First-principles data

According to rev-vdW-DF2, Ge3Si (P3m1) has a volume of the unit cell (8 atoms) of 184.5 Å³. At the DFT-r2SCAN level, LaTiN₂ (R3̄m) shows a cell volume (hexagonal axes, 12 atoms) of 155.5 Å³ and a volume per atom of 12.96 Å³. At the DFT-PBE level, gamma-Si₃N₄ (Fd3̄m) shows a volume of the unit cell (Z = 8) of 472.3 Å³. At the DFT-PBEsol level, tetragonal Pt₂Si shows a unit cell volume of 91.79 Å³ and a number of formula units Z of 2. At the DFT-r2SCAN level, Zr₂Ir₃Al (P6₃/mmc) shows a cell volume V (12 atoms) of 198.4 Å³ and a volume per atom of 16.53 Å³. At the MACE-MPA-0 (machine-learned potential) level, Ta₃Co₂WMo₃ (R3) shows a volume of the unit cell (hexagonal axes) of 418.5 Å³ and a number of atoms in the cell of 27. According to DFT-PBEsol, Mn₂NbVO₈ (P2/m) has a cell volume of 119.0 Å³, a number of atoms in the cell of 12 and a volume per atom of 9.915 Å³. At the r²SCAN+rVV10 level, Mg₃Be₄Te₇ (C2) shows a cell volume V (Z = 2) of 746.8 Å³ and a volume per atom of 26.67 Å³. According to WC, LaCuO₃ (Pm3̄m) has a unit cell volume (5 atoms) of 56.30 Å³. According to DFT-PBE, MgPt₂ (I4/mcm) has a conventional cell volume of 193.9 Å³, a number of atoms in the cell of 12 and a volume per atom of 16.16 Å³. According to MACE-MPA-0+D3(BJ) (machine-learned potential), BaAl₂ZrO₆ (R32) has a unit cell volume (hexagonal axes) of 330.0 Å³ and a number of atoms in the cell of 30. At the DFT-r2SCAN level, Ac₂O₃ (P3̄m1) shows a unit-cell volume (5 atoms) of 91.71 Å³. At the CHGNet 0.3.0 (machine-learned potential) level, Hf₃Fe (Cmcm) (remark: doubtful: it relaxed to a cell whose proportions differ from the given one's by over 8%) shows a unit-cell volume of 306.1 Å³ and a number of atoms in the cell of 16. According to r²SCAN+rVV10, B₂NSb (P6̄m2) has a unit cell volume of 62.67 Å³, a number of atoms in the cell of 4 and a volume per atom of 15.67 Å³. According to HSEsol, Ba2Mg4Cu2ZnCd (P4mm) has a cell volume V of 509.2 Å³ and a number of atoms in the cell of 20. According to DFT-r2SCAN, Nb2Ru3In2 (R-3m) has a volume of the unit cell (hexagonal axes, 21 atoms) of 374.2 Å³. According to DFT-r2SCAN, CsAu₃Si₂ (P6/mmm) has a volume of the conventional unit cell (6 atoms) of 135.0 Å³. According to DFT-PBE, CsCl-type MgLu has a volume of the unit cell (Z = 1) of 51.29 Å³ and a volume per atom of 25.65 Å³. At the r²SCAN+rVV10 level, VCl₃ (R3̄) shows a unit cell volume (hexagonal axes, Z = 6) of 535.9 Å³. At the DFT (LDA) level, InGa4AlAs6 (P3m1) shows a unit cell volume of 277.0 Å³, a number of atoms in the cell of 12 and a volume per atom of 23.09 Å³. At the optB86b-vdW level, Hf₂Sn₃S₄Se₆ (P3m1) shows a cell volume (Z = 1) of 367.9 Å³. At the DFT-PBEsol level, Li₂Zr₂NbN₄ (R3̄m) shows a unit cell volume (hexagonal axes) of 281.9 Å³ and a number of atoms in the cell of 27. At the DFT-r2SCAN level, MgZrFe₄ (F4̄3m) shows a unit cell volume of 346.8 Å³ and a number of formula units Z of 4. At the MACE-MPA-0 (machine-learned potential) level, Rb₄CdZnSn₂ (C2/m) shows a unit cell volume of 662.9 Å³ and a number of formula units Z of 2. According to DFT-r2SCAN, Ti₅CN₃ (P1) has a conventional cell volume of 670.3 Å³ and a number of formula units Z of 7. At the PET-OMat-S (machine-learned potential) level, Fe₂Pt₄Ni₃ (C2/m) shows a cell volume (18 atoms) of 232.7 Å³. According to MACE-MPA-0 (machine-learned potential), Ba₃HfZr₂O₉ (P3̄m1) has a cell volume of 228.5 Å³ and a number of formula units Z of 1. At the DFT-r2SCAN level, Co₂Cu₂NiAl₅ (P1̄) shows a unit cell volume of 239.7 Å³, a number of atoms in the cell of 20 and a volume per atom of 11.98 Å³. According to r²SCAN+rVV10, KInGe₄Se₈S₂ (I4̄) has a unit cell volume of 1118 Å³ and a number of atoms in the cell of 32. According to DFT-PBEsol, Hf2TaGe2 (P4/mbm) has a conventional cell volume of 176.1 Å³, a number of formula units Z of 2 and a volume per atom of 17.61 Å³. At the r²SCAN+rVV10 level, Cs₂Ce₂TiS₆ (C2/m) shows a cell volume (Z = 2) of 670.3 Å³. At the DFT-PBEsol level, Pb₂CaWO₆ (I4/m) shows a unit cell volume (Z = 2) of 277.5 Å³.